Simulation summary

Calculations on C10H8N4S (space group P3_221, No. 154) with r2SCAN+rVV10 shifted to the HSE06 gap yield a n(0) of 1.80, an ε∞ of 3.23, a real part of the complex refractive index at 589 nm of 1.84, a long-wavelength birefringence of 0.024, a birefringence Δn at 589 nm of 0.026 and a νd of 28. With r²SCAN, we obtain for a dilute Sb solute in fluorite-type cobalt disilicide (remark: it replaces Si) an enthalpy of solution at saturation of 1.48 eV and a solute relaxation volume of 10.0 Å³ per solute atom. With r2SCAN+rVV10 shifted to the HSE06 gap, we obtain for CaSn2Se3 (space group P-3m1, No. 164) a RI at 589 nm (polarization ⊥ c) of 4.82 and an index of refraction along c at a wavelength of 589 nm of 4.15. Calculations on C7H2Ag2O6 (space group C2/c) with r2SCAN + SOC yield an intrinsic Seebeck coefficient at 900 K of 433 μV K⁻¹. With r²SCAN, we obtain for Sc4Sb2N (space group I4/mmm) (remark: metallic, and in good metals electrons carry most of the heat) a B/G ratio of 1.94, a longitudinal speed of sound of 5.49 km s⁻¹, a transverse wave speed cT of 3.03 km s⁻¹, a vm of 3.38 km s⁻¹, a Debye temperature of 370 K and a minimum lattice thermal conductivity κ_min of 0.87 W m-1 K-1. With r²SCAN, we obtain for CoAl on a ZnO(000-1) substrate an interfacial energy of -1.89 J/m². With r²SCAN, we obtain for Zr2VPt9 (space group P4/mmm, No. 123) a computed bandgap of 0.00 eV. Calculations on La2BC2 (space group C2/m, No. 12) with r²SCAN yield a La 5d contribution to N(EF) in states per eV per La atom of 0.44, a La 4f contribution to N(EF) in states per eV per La atom of 0.075, a B 2p contribution to N(EF) in states per eV per B atom of 0.11 and a C 2p contribution to N(EF) in states per eV per C atom of 0.090. With r2SCAN + SOC, we obtain for TaFe3B2 (space group P6/mmm) a MCA constant of -3.03 MJ/m³ and an E_MAE of -0.39 meV per magnetic atom. Calculations on Ta2PdSe4S2 (space group C2/m, No. 12) with r2SCAN+rVV10 yield a nearest-neighbour Pd–Se distance of 2.45 Å and a nearest-neighbour Ta–S distance of 2.49 Å. With r2SCAN+U, we obtain for RbIn2MoF8 (space group C2/m, No. 12) a m*h,b of 1.2 m_e, an out-of-plane hole effective mass (⊥ ab) of 2.5 m_e and an effective mass of holes in the a direction of 3.6 m_e. Calculations on K2BaSbF (space group P4/mmm, No. 123) with r2SCAN+rVV10 yield an energy above the convex hull of 0.0 meV/atom, a cohesive energy per atom of 3.36 eV atom⁻¹, a ρ_calc of 3.97 g/cm3 and a spin-orbit-corrected formation energy per atom of -1.812 eV atom⁻¹. With r²SCAN, we obtain for Sc6IrGe2 (space group P-62m, No. 189) an imaginary dielectric function ε2 (interband only) at 3 eV of 11 and an imaginary dielectric function ε2 (interband only) at 5 eV of 8.3. With r2SCAN+SOC, we obtain for CaAlSi (space group I4_1md, No. 109) an electronic density of states near the Fermi level (within about 0.4 eV) of 0.335 states/eV per atom. Calculations on Pt9Ga2Sn (space group P4/mmm, No. 123) with r²SCAN yield a reflectivity at 450 nm of 63 %, a reflectivity at 550 nm of 64 %, a reflectivity at 633 nm of 65 % and a reflectivity at 650 nm of 65 %. Calculations on Imma Zn2SnO4(010) [spinel (110)] on Pm-3m BaSnO3(110) with r2SCAN+rVV10 with HSE06 band edges yield a valence band offset of the film with respect to the substrate of 0.0310 eV and a conduction band offset of the film with respect to the substrate of 0.262 eV.